First-principles data

Zr2Ni3 (space group Cmce); HSE06 hybrid DFT; cell volume V 302.6 Å³; number of formula units Z 4
Ag₂Cu₃Ta (space group P4mm); GGA-PBEsol; cell volume V 85.01 Å³; number of formula units Z 1; volume per atom 14.17 Å³
BiNbTi₂ (space group P4/mmm); LAK; cell volume V (Z = 1) 79.57 Å³
Ag₄SiTe₆Ti (space group Cm); GGA-PBEsol; cell volume V 712.4 Å³; number of atoms in the cell 24; volume per atom 29.68 Å³